DFT results

According to r2SCAN, Re2BeSi3 (space group Amm2) has a volume of the conventional unit cell of 147.2 Å³ and a number of formula units Z of 2.

At the PBE level, MgCdCu4Si2Se8 (space group Pm) shows a volume of the conventional unit cell of 369.5 Å³, a number of formula units Z of 1 and a volume per atom of 23.10 Å³.

According to r2SCAN+rVV10, Cu2CdSiTe2Se2 (space group Fmm2) has a unit cell volume (Z = 4) of 792.0 Å³.

At the r2SCAN level, WMoN (space group R3m) shows a volume of the conventional unit cell (hexagonal axes, Z = 3) of 108.1 Å³.